1. a-AlZrOx (Al:Zr = 82:18): r2SCAN+rVV10 (remark: a learned potential made the glass; this method failed its lab check; its conductivities tend to be low) vibrational thermal conductivity at 100 K in the Allen–Feldman model 0.513 W/m-K, vibrational thermal conductivity at 150 K in the Allen–Feldman model 0.812 W/m-K, vibrational thermal conductivity at 200 K in the Allen–Feldman model 1.05 W/m-K, vibrational thermal conductivity at 250 K in the Allen–Feldman model 1.22 W/m-K, vibrational thermal conductivity at 400 K in the Allen–Feldman model 1.52 W/m-K, vibrational thermal conductivity at 500 K in the Allen–Feldman model 1.61 W/m-K
2. amorphous Zr-doped HfO2 (22 cation % Zr): r2SCAN+rVV10 (remark: a learned potential made the glass; this method failed its lab check; its conductivities tend to be low) vibrational thermal conductivity at 100 K in the Allen–Feldman model 0.415 W/m-K, vibrational thermal conductivity at 150 K in the Allen–Feldman model 0.585 W/m-K, vibrational thermal conductivity at 200 K in the Allen–Feldman model 0.714 W/m-K, vibrational thermal conductivity at 250 K in the Allen–Feldman model 0.809 W/m-K, vibrational thermal conductivity at 400 K in the Allen–Feldman model 0.961 W/m-K, vibrational thermal conductivity at 500 K in the Allen–Feldman model 1.01 W/m-K
3. a-Al0.39Si0.35Ba0.26Ox: r2SCAN+rVV10 (remark: a learned potential made the glass; this method failed its lab check; its conductivities tend to be low) vibrational thermal conductivity at 100 K in the Allen–Feldman model 0.359 W/m-K, vibrational thermal conductivity at 150 K in the Allen–Feldman model 0.489 W/m-K, vibrational thermal conductivity at 200 K in the Allen–Feldman model 0.580 W/m-K, vibrational thermal conductivity at 250 K in the Allen–Feldman model 0.645 W/m-K, vibrational thermal conductivity at 400 K in the Allen–Feldman model 0.757 W/m-K, vibrational thermal conductivity at 500 K in the Allen–Feldman model 0.795 W/m-K
4. a-La-Zr-O-N (cation ratio La:Zr = 90:10, N/(N+O) = 0.39): r2SCAN+rVV10 (remark: a learned potential made the glass; this method failed its lab check; its conductivities tend to be low) vibrational thermal conductivity at 600 K in the Allen–Feldman model 0.746 W/m-K
5. amorphous As24Sb7S69: r2SCAN+rVV10 (remark: a learned potential made the glass; this method failed its lab check; its conductivities tend to be low) vibrational thermal conductivity at 100 K in the Allen–Feldman model 0.147 W/m-K, vibrational thermal conductivity at 150 K in the Allen–Feldman model 0.160 W/m-K, vibrational thermal conductivity at 200 K in the Allen–Feldman model 0.166 W/m-K, vibrational thermal conductivity at 250 K in the Allen–Feldman model 0.170 W/m-K, vibrational thermal conductivity at 400 K in the Allen–Feldman model 0.174 W/m-K, vibrational thermal conductivity at 500 K in the Allen–Feldman model 0.175 W/m-K
6. a-Si-Ba-Al-O-N (cation ratio Si:Ba:Al = 57:33:10, N/(N+O) = 0.16): r2SCAN+rVV10 (remark: a learned potential made the glass; this method failed its lab check; its conductivities tend to be low) vibrational thermal conductivity at 100 K in the Allen–Feldman model 0.309 W/m-K, vibrational thermal conductivity at 150 K in the Allen–Feldman model 0.408 W/m-K, vibrational thermal conductivity at 200 K in the Allen–Feldman model 0.477 W/m-K, vibrational thermal conductivity at 250 K in the Allen–Feldman model 0.527 W/m-K, vibrational thermal conductivity at 400 K in the Allen–Feldman model 0.616 W/m-K, vibrational thermal conductivity at 500 K in the Allen–Feldman model 0.648 W/m-K
7. a-Ti0.67Nb0.25Si0.08Ox: r2SCAN+rVV10 (remark: a learned potential made the glass; this method failed its lab check; its conductivities tend to be low) vibrational thermal conductivity at 100 K in the Allen–Feldman model 0.470 W/m-K, vibrational thermal conductivity at 150 K in the Allen–Feldman model 0.677 W/m-K, vibrational thermal conductivity at 200 K in the Allen–Feldman model 0.828 W/m-K, vibrational thermal conductivity at 250 K in the Allen–Feldman model 0.938 W/m-K, vibrational thermal conductivity at 400 K in the Allen–Feldman model 1.12 W/m-K, vibrational thermal conductivity at 500 K in the Allen–Feldman model 1.18 W/m-K
8. a-La-Y-Al-O-N (cation ratio La:Y:Al = 54:24:22, N/(N+O) = 0.48): r2SCAN+rVV10 (remark: a learned potential made the glass; this method failed its lab check; its conductivities tend to be low) vibrational thermal conductivity at 100 K in the Allen–Feldman model 0.390 W/m-K, vibrational thermal conductivity at 150 K in the Allen–Feldman model 0.518 W/m-K, vibrational thermal conductivity at 200 K in the Allen–Feldman model 0.606 W/m-K, vibrational thermal conductivity at 250 K in the Allen–Feldman model 0.665 W/m-K, vibrational thermal conductivity at 400 K in the Allen–Feldman model 0.752 W/m-K, vibrational thermal conductivity at 500 K in the Allen–Feldman model 0.778 W/m-K
9. amorphous Al67Li20Ti13 oxide: r2SCAN+rVV10 (remark: a learned potential made the glass; this method failed its lab check; its conductivities tend to be low) vibrational thermal conductivity at 600 K in the Allen–Feldman model 1.70 W/m-K
10. a-Zr-La-Hf-O-N (cation ratio Zr:La:Hf = 37:36:27, N/(N+O) = 0.3): r2SCAN+rVV10 (remark: a learned potential made the glass; this method failed its lab check; its conductivities tend to be low) vibrational thermal conductivity at 100 K in the Allen–Feldman model 0.408 W/m-K, vibrational thermal conductivity at 150 K in the Allen–Feldman model 0.547 W/m-K, vibrational thermal conductivity at 200 K in the Allen–Feldman model 0.647 W/m-K, vibrational thermal conductivity at 250 K in the Allen–Feldman model 0.716 W/m-K, vibrational thermal conductivity at 400 K in the Allen–Feldman model 0.822 W/m-K, vibrational thermal conductivity at 500 K in the Allen–Feldman model 0.853 W/m-K
11. a-In–Ge–Sb–Se (10 at.% In, 21 at.% Ge, 29 at.% Sb and 40 at.% Se): r2SCAN+rVV10 (remark: a learned potential made the glass; this method failed its lab check; its conductivities tend to be low) vibrational thermal conductivity at 100 K in the Allen–Feldman model 0.161 W/m-K, vibrational thermal conductivity at 150 K in the Allen–Feldman model 0.170 W/m-K, vibrational thermal conductivity at 200 K in the Allen–Feldman model 0.174 W/m-K, vibrational thermal conductivity at 250 K in the Allen–Feldman model 0.176 W/m-K, vibrational thermal conductivity at 400 K in the Allen–Feldman model 0.177 W/m-K, vibrational thermal conductivity at 500 K in the Allen–Feldman model 0.178 W/m-K
12. amorphous Si93Mg7 oxynitride with 82% N: r2SCAN+rVV10 (remark: a learned potential made the glass; this method failed its lab check; its conductivities tend to be low) vibrational thermal conductivity at 600 K in the Allen–Feldman model 1.66 W/m-K
13. a-Zr0.45Ti0.27Ta0.21Lu0.07Ox: r2SCAN+rVV10 (remark: a learned potential made the glass; this method failed its lab check; its conductivities tend to be low) vibrational thermal conductivity at 100 K in the Allen–Feldman model 0.443 W/m-K, vibrational thermal conductivity at 150 K in the Allen–Feldman model 0.635 W/m-K, vibrational thermal conductivity at 200 K in the Allen–Feldman model 0.778 W/m-K, vibrational thermal conductivity at 250 K in the Allen–Feldman model 0.880 W/m-K, vibrational thermal conductivity at 400 K in the Allen–Feldman model 1.05 W/m-K, vibrational thermal conductivity at 500 K in the Allen–Feldman model 1.10 W/m-K
14. amorphous tin indium oxide (Sn0.57In0.43O1.785): r2SCAN+rVV10 (remark: a learned potential made the glass; this method failed its lab check; its conductivities tend to be low) vibrational thermal conductivity at 600 K in the Allen–Feldman model 0.902 W/m-K
15. a-TaBaOx (Ta:Ba = 84:16): r2SCAN+rVV10 (remark: a learned potential made the glass; this method failed its lab check; its conductivities tend to be low) vibrational thermal conductivity at 100 K in the Allen–Feldman model 0.320 W/m-K, vibrational thermal conductivity at 150 K in the Allen–Feldman model 0.420 W/m-K, vibrational thermal conductivity at 200 K in the Allen–Feldman model 0.492 W/m-K, vibrational thermal conductivity at 250 K in the Allen–Feldman model 0.544 W/m-K, vibrational thermal conductivity at 400 K in the Allen–Feldman model 0.634 W/m-K, vibrational thermal conductivity at 500 K in the Allen–Feldman model 0.664 W/m-K
16. amorphous C46Si46H8 at 2.660 g/cm³: r2SCAN+rVV10 (remark: a learned potential made the glass; this method failed its lab check; its conductivities tend to be low) vibrational thermal conductivity at 600 K in the Allen–Feldman model 1.58 W/m-K
17. amorphous zinc indium oxide (Zn0.57In0.43O1.215): r2SCAN+rVV10 (remark: a learned potential made the glass; this method failed its lab check; its conductivities tend to be low) vibrational thermal conductivity at 600 K in the Allen–Feldman model 0.869 W/m-K
18. amorphous Hf70Y30 oxide: r2SCAN+rVV10 (remark: a learned potential made the glass; this method failed its lab check; its conductivities tend to be low) vibrational thermal conductivity at 100 K in the Allen–Feldman model 0.435 W/m-K, vibrational thermal conductivity at 150 K in the Allen–Feldman model 0.596 W/m-K, vibrational thermal conductivity at 200 K in the Allen–Feldman model 0.713 W/m-K, vibrational thermal conductivity at 250 K in the Allen–Feldman model 0.796 W/m-K, vibrational thermal conductivity at 400 K in the Allen–Feldman model 0.927 W/m-K, vibrational thermal conductivity at 500 K in the Allen–Feldman model 0.966 W/m-K
19. amorphous silicon-carbon-nitrogen (9 at.% Si, 85 at.% C and 6 at.% N, 3.176 g/cc): r2SCAN+rVV10 (remark: a learned potential made the glass; the glass is under strong stress; this method failed its lab check; its conductivities tend to be low) vibrational thermal conductivity at 100 K in the Allen–Feldman model 0.435 W/m-K, vibrational thermal conductivity at 150 K in the Allen–Feldman model 0.813 W/m-K, vibrational thermal conductivity at 200 K in the Allen–Feldman model 1.19 W/m-K, vibrational thermal conductivity at 250 K in the Allen–Feldman model 1.53 W/m-K, vibrational thermal conductivity at 400 K in the Allen–Feldman model 2.25 W/m-K, vibrational thermal conductivity at 500 K in the Allen–Feldman model 2.54 W/m-K
20. a-Ag–Si–S (8 at.% Ag, 29 at.% Si and 63 at.% S): r2SCAN+rVV10 (remark: a learned potential made the glass; this method failed its lab check; its conductivities tend to be low) vibrational thermal conductivity at 100 K in the Allen–Feldman model 0.215 W/m-K, vibrational thermal conductivity at 150 K in the Allen–Feldman model 0.254 W/m-K, vibrational thermal conductivity at 200 K in the Allen–Feldman model 0.277 W/m-K, vibrational thermal conductivity at 250 K in the Allen–Feldman model 0.292 W/m-K, vibrational thermal conductivity at 400 K in the Allen–Feldman model 0.312 W/m-K, vibrational thermal conductivity at 500 K in the Allen–Feldman model 0.318 W/m-K
21. a-In–Se (9 at.% In and 91 at.% Se): r2SCAN+rVV10 (remark: a learned potential made the glass; this method failed its lab check; its conductivities tend to be low) vibrational thermal conductivity at 100 K in the Allen–Feldman model 0.126 W/m-K, vibrational thermal conductivity at 150 K in the Allen–Feldman model 0.132 W/m-K, vibrational thermal conductivity at 200 K in the Allen–Feldman model 0.134 W/m-K, vibrational thermal conductivity at 250 K in the Allen–Feldman model 0.135 W/m-K, vibrational thermal conductivity at 400 K in the Allen–Feldman model 0.137 W/m-K, vibrational thermal conductivity at 500 K in the Allen–Feldman model 0.137 W/m-K
22. a-Zn0.66Al0.34Ox: r2SCAN+rVV10 (remark: a learned potential made the glass; this method failed its lab check; its conductivities tend to be low) vibrational thermal conductivity at 600 K in the Allen–Feldman model 0.895 W/m-K
23. a-B0.67Ca0.33Ox: r2SCAN+rVV10 (remark: a learned potential made the glass; this method failed its lab check; its conductivities tend to be low) vibrational thermal conductivity at 600 K in the Allen–Feldman model 0.890 W/m-K
24. a-Si0.66Al0.12P0.12Y0.1Ox: r2SCAN+rVV10 (remark: a learned potential made the glass; this method failed its lab check; its conductivities tend to be low) vibrational thermal conductivity at 100 K in the Allen–Feldman model 0.418 W/m-K, vibrational thermal conductivity at 150 K in the Allen–Feldman model 0.573 W/m-K, vibrational thermal conductivity at 200 K in the Allen–Feldman model 0.680 W/m-K, vibrational thermal conductivity at 250 K in the Allen–Feldman model 0.757 W/m-K, vibrational thermal conductivity at 400 K in the Allen–Feldman model 0.897 W/m-K, vibrational thermal conductivity at 500 K in the Allen–Feldman model 0.950 W/m-K